Computed values

r²SCAN gives TiIr3Al2 (P4/mmm, no. 123) a convex hull distance ΔE_hull of 32 meV atom⁻¹, a crystal binding energy relative to isolated atoms of 6.57 eV per atom, a DOS(E_F) of 0.31 per eV per atom, an unenhanced Sommerfeld coefficient γ of 4.44 mJ/(mol K²), a ρ of 13.48 g/cm3 and a formation energy with SOC of -1.010 eV per atom. PBEsol+DMFT gives ZrNiGe (Pnma, no. 62) (+3% uniaxial strain parallel to [100]) a Sommerfeld coefficient γ of 1.704 mJ/(mol K²). r²SCAN gives Nb2FeNiSn2 (I-42d, no. 122) a vibrational entropy S_vib at T = 50 K of 11.4 J/(mol K), a vibrational entropy S_vib at T = 100 K of 49.2 J/(mol K), a vibrational entropy S_vib at T = 200 K of 123.0 J/(mol K), a vibrational entropy S_vib at T = 298 K of 176.4 J/(mol K), a vibrational entropy S_vib at T = 600 K of 276.6 J/(mol K) and a vibrational entropy S_vib at T = 1000 K of 352.2 J/(mol K). PBEsol+DMFT gives Nb2Pd (Fmmm, no. 69) a Sommerfeld coefficient γ of 5.298 mJ/(mol K²).